DFT results

When conduction-band electrons in AgScS2 (#164) is calculated with r2SCAN + spin-orbit coupling (remark: The undoped crystal's own electrons and holes change the coefficient by 10 μV/K or more up to 10¹⁸ per cm³ at 900 K, and the second set's often at heavier doping and lower temperature too. Those values hang on the gap, and on giving electrons and holes the same relaxation time. r2SCAN usually makes a gap too narrow. HSE06 gives these bands a gap of 1.91 eV), the thermopower S with 1e+18 carriers/cm³ at 300 K is -532 uV/K, the thermopower S with 1e+19 carriers/cm³ at 300 K is -336 uV/K, the thermopower S with 1e+20 carriers/cm³ at 300 K is -156 uV/K and the thermopower S with 1e+21 carriers/cm³ at 300 K is -51 uV/K.
We ran DFT-PBEsol on LiRuO3 (#148) and found that its volume per atom is 10 Å³/atom.
We ran DFT-r2SCAN on BaPdAl (#198) and found that its barium electric field gradient (Vzz) is -3.05 ×10²¹ V/m², its Ba-site field-gradient asymmetry parameter is 0.00, its magnitude of the Ba quadrupole coupling constant is 17.4 MHz, its highest ν_NQR(Ba) is 8.72 MHz, its palladium electric field gradient (Vzz) is 11.3 ×10²¹ V/m² and its Pd-site field-gradient asymmetry parameter is 0.00.
When Ca2AgIn (#123) is calculated with DFT-r2SCAN, the ε2^inter(3 eV) is 6.9 and the ε2^inter(5 eV) is 3.8.
We ran DFT-HSE06 on β-digallium triselenide and found that its calculated electronic band gap is 2.1 eV. When it is measured, the band gap is 1.96 eV (β, 300 K, indirect, electroabsorption).
When CeYZn2As2O2 (#99) is calculated with DFT-r2SCAN, the cerium 5d occupation number per atom is 1.3, the cerium 4f occupation number per atom is 1.2 and the yttrium 4d occupation number per atom is 1.3.
When Sr2Au3Ga4Sb (#115) is calculated with DFT-r2SCAN, the real permittivity ε′ at 633 nm is -5.8 and the imaginary relative permittivity (2nk) at 633 nm is 17.
We ran DFT-r2SCAN on hole self-trapping in ilmenite-type zinc metastannate and found that its polaron stabilization energy is 0.32 eV, its level energy relative to the VBM (E − E_VBM) is 1.17 eV, its strain energy of the distorted lattice is 0.85 eV and its hopping activation energy Ea is 0.03 eV.
We ran r2SCAN+rVV10 on Ba2ZnBi2 (#72) and found that its conduction-band effective mass is 0.78 m_e.
When Pd6AlBi (P4/mmm) is calculated with DFT-r2SCAN, the shortest Pd–Al distance is 2.72 Å, the shortest Pd–Pd bond length is 2.72 Å and the shortest Pd–Bi distance is 2.83 Å.
When Nb3Cu4Si4 (#71) is calculated with DFT-r2SCAN, the niobium 4d occupation number per atom is 4.6, the centroid of the occupied Nb 4d PDOS (EF = 0) is -2.69 eV, the copper 3d occupation number per atom is 9.7, the centroid of the occupied Cu 3d PDOS (EF = 0) is -4.39 eV, the silicon 3p occupation number per atom is 3.1 and the centroid of the occupied Si 3p PDOS (EF = 0) is -4.35 eV.
We ran DFT-r2SCAN on TaW3 (#63) and found that its elastic constant C11 is 498 GPa, its elastic constant C12 is 189 GPa, its elastic constant C13 is 192 GPa, its elastic constant C22 is 460 GPa, its elastic constant C23 is 226 GPa and its elastic constant C33 is 455 GPa.